Simulation summary

With SevenNet-l3i5 (machine-learned potential), we obtain for SrSnZr₂O₆ in Pmm2, no. 25 a unit-cell volume of 150.6 Å³ and a number of atoms in the cell of 10.